the Bethe-Salpeter equation (on r²SCAN's bands) predicts that Ba₃In(BO₃)₃ (space group No. 148) (gap: HSE06) has a binding energy of the lowest singlet exciton by the Bethe-Salpeter equation of 0.937 eV, a height of the first bright exciton above the lowest singlet of 199 meV, a separation of the lowest singlet from the first that isn't dark of 199 meV, a total oscillator strength of the first bright exciton of 0.16 per nm³, a best-polarised oscillator strength of the first bright exciton of 0.5 per nm³ and a height of the lowest singlet exciton above the lowest triplet of 141.4 meV.
the Bethe-Salpeter equation (on r²SCAN's bands) predicts that Ti(SO₄)(OH)₂ (space group No. 2) (gap: G0W0) has a binding energy of the lowest singlet exciton by the Bethe-Salpeter equation of 1.740 eV, a height of the first bright exciton above the lowest singlet of 366 meV, a separation of the lowest singlet from the first that isn't dark of 46 meV, a total oscillator strength of the first bright exciton of 0.52 per nm³, a best-polarised oscillator strength of the first bright exciton of 1.6 per nm³ and a height of the lowest singlet exciton above the lowest triplet of 455.9 meV.